We ran r²SCAN on Ca3USc2P6 [C2/m] and found that its hole effective mass at 6° from the a* axis is 1.4 m₀, its m*h,b is 1.8 m₀ and its effective hole mass along a direction tilted 6° from the c axis is 1.9 m₀. We ran r2SCAN+U+rVV10 on triclinic potassium manganese bromide KMnBr5 [P-1, triclinic] and found that its m*h (∥ [1−10]) is 1.1 m₀, its hole eff. mass (16° from [11−1]) is 7.2 m₀ and its effective hole mass along a direction tilted 10° from the c axis is 23 m₀. We ran r2SCAN+rVV10 on tetragonal rubidium copper bromide Rb2CuBr5 [I4mm, tetragonal] and found that its hole eff. mass (ab plane) is 1.5 m₀ and its hole effective mass along the c axis is 2.1 m₀. When triclinic lanthanum copper oxide La8Cu3O16 [P-1, triclinic] is calculated with r²SCAN, the effective mass of holes in the a direction is 1.3 m₀, the hole mass 2° off the (010) normal is 2.3 m₀ and the hole mass 3° off the ab-plane normal is 6.8 m₀. We ran r²SCAN on triclinic barium cadmium zinc fluoride BaCdZn2F8 [P-1, triclinic] and found that its mh at 30° to [100] is 4.5 m₀, its hole mass 26° off the (010) normal is 10 m₀ and its m*h (∥ [1−11]) is 37 m₀. We ran r²SCAN on monoclinic barium iron sulfide BaFe2S3 [Pm, monoclinic] and found that its effective hole mass along a direction tilted 3° from the c axis is 4.2 m₀, its hole effective mass at 3° from the a* axis is 15 m₀ and its m*h,b is 19 m₀. When trigonal radium cadmium phosphide RaCd2P2 [P-3m1, trigonal] is calculated with r2SCAN+rVV10, the hole eff. mass (ab plane) is 0.37 m₀ and the hole effective mass along the c axis is 0.78 m₀. We ran r2SCAN+U on monoclinic MgFeO(PO4) [Cc, monoclinic] and found that its hole effective mass along the c axis is 0.88 m₀ and its hole effective mass perpendicular to the bc plane is 33 m₀. When SrCa2SnS4 [P2/m] is calculated with r2SCAN+rVV10, the hole mass 15° off the ab-plane normal is 0.42 m₀, the m*h,b is 0.87 m₀ and the mh at 15° to [100] is 2.8 m₀. When monoclinic rubidium gold hydride RbAuH4 [C2/c, monoclinic] is calculated with r²SCAN, the hole effective mass at 8° from the a* axis is 0.47 m₀, the m*h,b is 2.3 m₀ and the effective hole mass along a direction tilted 8° from the c axis is 2.3 m₀. When triclinic C18H12CrN3O2 [P-1, triclinic] is calculated with r2SCAN+rVV10, the hole eff. mass (11° from [11−1]) is 1.8 m₀, the hole eff. mass (16° from [1−10]) is 2.6 m₀ and the hole eff. mass (12° from [111]) is 17 m₀. We ran r²SCAN on monoclinic SrPb2O2Se [P21/m, monoclinic] and found that its m*h,b is 0.69 m₀, its hole eff. mass (7° from [101]) is 1.3 m₀ and its hole eff. mass (7° from [10−1]) is 1.9 m₀. When silinaite (NaLiSi2O5·2H2O) is calculated with r²SCAN, the hole effective mass at 3° from the a* axis is 2.4 m₀, the m*h,b is 5.3 m₀ and the effective hole mass along a direction tilted 3° from the c axis is 14 m₀. We ran r²SCAN on DyPaN2Se [I4mm] and found that its hole eff. mass (ab plane) is 0.59 m₀ and its hole effective mass along the c axis is 1.2 m₀. We ran r2SCAN+rVV10 on trigonal sodium yttrium magnesium chloride NaYMgCl6 [P-31c, trigonal] and found that its hole eff. mass (ab plane) is 14 m₀ and its hole effective mass along the c axis is 1.1 m₀. We ran r²SCAN on rhombohedral gadolinium oxide Gd2O3 [R-3c, rhombohedral] and found that its hole eff. mass (ab plane) is 3.2 m₀ and its hole effective mass along the c axis is 3.1 m₀. We ran r²SCAN on Sr(HF2)F [P21/c] and found that its effective hole mass along a direction tilted 4° from the c axis is 9.7 m₀ and its m*h,b is 28 m₀. When monoclinic C3H11IN2 [P21/c, monoclinic] is calculated with r2SCAN+rVV10, the effective mass of holes in the a direction is 1.4 m₀ and the hole effective mass mh* normal to the (001) plane is 43 m₀. We ran r²SCAN on trigonal potassium calcium aluminum hydride KCaAlH6 [P312, trigonal] and found that its hole eff. mass (ab plane) is 2.6 m₀ and its hole effective mass along the c axis is 2.4 m₀. When tetragonal potassium protactinium molybdenum oxide K2PaMoO6 [I4/mmm, tetragonal] is calculated with r²SCAN, the hole eff. mass (ab plane) is 2.8 m₀. When triclinic C8H10O4 [P-1, triclinic] is calculated with r2SCAN+rVV10, the mh at 4° to [100] is 14 m₀. When trigonal potassium bismuth tin iodide KBiSnI6 [P312, trigonal] is calculated with r2SCAN+rVV10, the hole eff. mass (ab plane) is 3.9 m₀ and the hole effective mass along the c axis is 1.4 m₀. When monoclinic Li2CaGeBr6 [C2/c, monoclinic] is calculated with r2SCAN+rVV10, the hole eff. mass (11° from [10−1]) is 1.6 m₀, the m*h,b is 4.5 m₀ and the hole eff. mass (21° from [101]) is 4.8 m₀. We ran r2SCAN+rVV10 on hexagonal gallium aluminum telluride GaAlTe2 [P-6m2, hexagonal] and found that its hole eff. mass (ab plane) is 1.1 m₀ and its hole effective mass along the c axis is 0.15 m₀.